First-principles data

With r2SCAN+rVV10 with HSE06 band edges, we obtain for a Rh(111) contact to 1L-MoSe2 (remark: this method failed a lab check: a barrier's change between two contacts, against spectra) an electron barrier of 0.92 eV and a hole barrier of 0.885 eV. Calculations on Si(110) contacted by Gd3Si5, with interfacial S with r2SCAN with HSE06 band edges (remark: this method failed a lab check: a barrier's change on adding atoms; 4f levels left out) yield an electron barrier of 0.617 eV and a hole barrier of 0.502 eV. Calculations on cubic ScSe(100) on cubic ScAuSn(110) with r2SCAN+rVV10 with HSE06 band edges (remark: this method failed a lab check: a barrier's change between two metals on one substrate) yield an electron barrier of 0.35 eV and a hole barrier of -0.20 eV. With r2SCAN+rVV10 with HSE06 band edges, we obtain for P213 CoSi(110) on P3121 Te(10-10) (remark: this method failed a lab check: a barrier's change between two metals on one substrate) an electron barrier of 0.552 eV and a hole barrier of -0.140 eV.